Simulation summary

crystal & space group & theory & result \\
\hline
hexagonal zirconium(III) nitride & No. 194 & PET-OMAD-S (machine-learned potential) & cell volume 49.01 Å³; number of atoms in the cell 4 \\
NaInS2 & Pmc21 & DFT (r2SCAN) & volume of the unit cell 215.0 Å³; number of formula units Z 2 \\
orthorhombic silver metaniobate & No. 57 & RPBE & unit cell volume 529.6 Å³; number of formula units Z 8 \\
CaVBr5Cl & P1 & rVV10 & unit cell volume (Z = 1) 235.3 Å³ \\
Mn2PdZn & P4/mmm & PET-OMat-S (machine-learned potential) & conventional cell volume (Z = 1) 58.77 Å³ \\
rhombohedral SrClBr & No. 166 & DFT-LDA & unit-cell volume (hexagonal axes, Z = 6) 516.4 Å³ \\
tetragonal InNi2Si2 & No. 139 & DFT (r2SCAN) & unit-cell volume (Z = 2) 146.8 Å³ \\
monoclinic V6S5Cl2 & No. 8 & DFT (r2SCAN) & cell volume (Z = 2) 449.3 Å³ \\
cubic potassium auride & No. 198 & DFT (r2SCAN) & volume of the conventional unit cell (Z = 4) 252.1 Å³ \\
orthorhombic tungsten dioxydichloride & No. 26 & r2SCAN+D4 & volume of the unit cell 237.3 Å³; number of formula units Z 2 \\
orthorhombic Sr3InP3 & No. 62 & hybrid DFT (HSE06) & conventional cell volume (28 atoms) 776.2 Å³ \\
orthorhombic KSc2F7 & No. 65 & DFT (r2SCAN) & conventional cell volume 279.0 Å³; number of formula units Z 2; volume per atom 13.95 Å³ \\
rhombohedral SrAl2SnO6 & No. 155 & SevenNet-l3i5 (machine-learned potential) & unit-cell volume (hexagonal axes, Z = 3) 322.3 Å³ \\
monoclinic (NO)(CO2)(BF4) & No. 8 & r2SCAN+rVV10 & unit cell volume (Z = 2) 248.2 Å³ \\
tetragonal V4CoIr4 & No. 139 & DFT (r2SCAN) & conventional cell volume 240.3 Å³; number of atoms in the cell 18 \\
orthorhombic Fe2CoPd & No. 47 & EAM (force field) & volume of the unit cell 49.83 Å³; number of atoms in the cell 4; volume per atom 12.46 Å³ \\
hexagonal Sr2Co6Al3Ga & No. 187 & SevenNet-0 (machine-learned potential) & volume of the conventional unit cell 192.2 Å³; number of formula units Z 1 \\
orthorhombic MgHg2Zn3Se6 & No. 25 & hybrid DFT (HSE06) & unit cell volume 307.8 Å³; number of formula units Z 1 \\
tetragonal Nd2AlNO3 & No. 107 & MACE-MPA-0 (machine-learned potential) & unit cell volume 173.6 Å³; number of formula units Z 2 \\
tetragonal K3RhO4 & No. 139 & DFT (PBEsol) & unit cell volume (Z = 2) 273.0 Å³; volume per atom 17.06 Å³ \\
NaRbS & P42/mmc & PBEsol+D3 & conventional cell volume 183.6 Å³; number of atoms in the cell 6; volume per atom 30.59 Å³ \\
elpasolite Cs2NaYbBr6 & - & r2SCAN+rVV10 & unit-cell volume (40 atoms) 1385 Å³; volume per atom 34.63 Å³ \\
B1 strontium monoxide & - & SevenNet-0+D3(BJ) (machine-learned potential) & unit-cell volume (Z = 4) 137.6 Å³ \\
hexagonal Ti3MnCu2Al3 & No. 189 & DFT (r2SCAN) & volume of the unit cell 130.7 Å³; number of formula units Z 1; volume per atom 14.52 Å³ \\